First-principles data

Rh2MnIn (P4/mmm) / PET-OMat-S (machine-learned potential) / unit cell volume: 62.00 Å³ / number of atoms in the cell: 4
Pu1 Rb1 Se4 (P4/nbm, #125) / r²SCAN+rVV10 / cell volume V (12 atoms): 341.9 Å³
B20 PtAl (P213) / PET-MAD-S 1.6 (machine-learned potential) / conventional cell volume (8 atoms): 116.4 Å³ / volume per atom: 14.55 Å³
As3 Ga1 In2 (C2/m, #12) / PET-OMat-S (machine-learned potential) / conventional cell volume (Z = 4): 555.4 Å³
Fe2 Pd1 (Cmmm, #65) / vdW-DF2 / unit cell volume (12 atoms): 171.3 Å³
Zr4CoRu3Si4 (P-1) / SevenNet-l3i5 (machine-learned potential) (remark: doubtful: it relaxed to a cell whose proportions differ from the given one's by over 8%) / unit-cell volume (Z = 1): 192.6 Å³ / volume per atom: 16.05 Å³
trirutile MgTa₂O₆ / PET-OMat-S (machine-learned potential) / cell volume: 211.3 Å³ / number of atoms in the cell: 18
RbCdInCl6 (P312) / PBEsol / cell volume (9 atoms): 279.4 Å³ / volume per atom: 31.04 Å³
Os1 P1 Ti1 (P6̄2m, #189) / MACE-MPA-0 (machine-learned potential) / unit cell volume: 124.8 Å³ / number of formula units Z: 3 / volume per atom: 13.87 Å³
Al1 Au3 (R3̄m, #166) / r²SCAN+SOC / unit cell volume (hexagonal axes, Z = 3): 204.6 Å³
Ga1 Mn2 N1 Zr3 (Fd3̄m, #227) / r2SCAN / unit cell volume: 1809 Å³ / number of formula units Z: 16
ZrWSe2Te2 (P3m1) / LDA / cell volume V (Z = 1): 139.2 Å³
Au1 Br6 Mn1 Tl2 (P1, #1) / r²SCAN+U+rVV10 / unit cell volume (10 atoms): 295.7 Å³ / volume per atom: 29.57 Å³
Au1 F6 O2 (P1̄, #2) / r²SCAN+D3(BJ)-ATM / unit cell volume (Z = 1): 118.3 Å³
PtAg3 (Pm-3m) / rev-vdW-DF2 / conventional cell volume: 67.86 Å³ / number of atoms in the cell: 4
Ga3 Mn1 O6 (C2/m, #12) / r2SCAN / unit cell volume (40 atoms): 520.0 Å³
Cs1 Sb9 Ti8 (P6̄m2, #187) / r²SCAN+rVV10 / unit cell volume (18 atoms): 431.6 Å³
Co2 Cr1 (I4/mmm, #139) / PET-OMat-S (machine-learned potential) / cell volume (Z = 2): 64.33 Å³
Nb2Cu3 (P4/nmm) / PBEsol / cell volume V (10 atoms): 139.1 Å³
PbSiCSn (R3m) / rev-vdW-DF2 / unit cell volume (hexagonal axes): 493.8 Å³ / number of atoms in the cell: 24
Au3 Sn1 (Pmmn, #59) / r2SCAN / volume of the conventional unit cell: 153.4 Å³ / number of atoms in the cell: 8
C2 F1 Sc3 (P3̄m1, #164) / PBEsol / unit cell volume (Z = 1): 77.03 Å³
LuBi2O4I (P4/mmm) / PBE / unit-cell volume (Z = 1): 149.4 Å³
Cs5 Ga3 S10 Sc2 (C2/c, #15) / HSE06 / cell volume V (Z = 4): 2700 Å³
Sr4Ni8GaSiGe2 (Pm) / PBEsol / unit cell volume (16 atoms): 297.1 Å³
B2 CoFe / PBEsol / unit-cell volume: 21.95 Å³ / number of atoms in the cell: 2
Cu1 O6 Pt2 Sc1 (P1̄, #2) / r2SCAN / volume of the unit cell (40 atoms): 450.8 Å³
L12 YbAl₃ / PBEsol / unit cell volume: 73.00 Å³ / number of atoms in the cell: 4
Mo4 N4 Nb1 (I4/m, #87) / r²SCAN+SOC / unit cell volume: 195.0 Å³ / number of formula units Z: 2
Nb1 O6 Sb5 (I4/mmm, #139) / r²SCAN+rVV10 / unit cell volume (24 atoms): 391.3 Å³
Mn2N3 (Cmc21) / r2SCAN / volume of the unit cell (Z = 4): 270.6 Å³
ordered SiSe₁.₅S₀.₅ (Fmm2, #42) / HISS (remark: doubtful: it relaxed to a cell whose proportions differ from the given one's by over 8%) / volume of the unit cell (24 atoms): 516.3 Å³